Calculated properties

Q: What does r2SCAN + spin-orbit coupling give for holes in KLaSi(CN2)4 [P21212]?
A: The S (900 K, doping 1e+18 cm⁻³) is 772 μV/K, the S (900 K, doping 1e+19 cm⁻³) is 573 μV/K, the S (900 K, doping 1e+20 cm⁻³) is 375 μV/K and the S (900 K, doping 1e+21 cm⁻³) is 174 μV/K.